Calculated properties

orthorhombic Y$_2$RhPdGa$_4$ (No. 38)
functional: r²SCAN
electrons per atom (filled shells, Y 4d): 2.0
band centre from the Fermi level (filled shells, Y 4d): -2.50 eV
electrons per atom (filled shells, Rh 4d): 8.4
band centre from the Fermi level (filled shells, Rh 4d): -2.39 eV
electrons per atom (filled shells, Pd 4d): 9.2
band centre from the Fermi level (filled shells, Pd 4d): -3.59 eV